crystal; symmetry; functional; result
Cu; -; RPBE; "volume of the unit cell 49.64 Å³; number of atoms in the cell 4"
Ti4Ta4TeSe3; I4mm, no. 107; r2SCAN+D3(BJ); "unit cell volume 456.3 Å³; number of formula units Z 2"
PdPt3Ag; C2/c; r2SCAN+rVV10; "conventional cell volume 305.7 Å³; number of formula units Z 4"
SrCaAgP; F-43m, no. 216; r2SCAN meta-GGA; "cell volume V 399.8 Å³; number of formula units Z 4; volume per atom 24.99 Å³"
Na2SiN2; C2/m, no. 12; DFT-LDA; "cell volume 145.4 Å³; number of atoms in the cell 10"
Sc3Pd2Al3Si; P-62m, no. 189; TM; "unit cell volume 155.7 Å³; number of atoms in the cell 9; volume per atom 17.30 Å³"
GaNbF8; Cmmm; SevenNet-0 (machine-learned potential); "conventional cell volume 291.4 Å³; number of formula units Z 2"
CuGaS2; R3m, no. 160; GGA-PBE; "cell volume (hexagonal axes) 214.4 Å³; number of formula units Z 3; volume per atom 17.87 Å³"